First-principles data

According to r²SCAN+rVV10, Y2PtTe2 [P-3m1] has a density of 6.63 g/cm³, an energy above competing phases of 371 meV/atom and a cohesive energy of 5.13 eV/atom.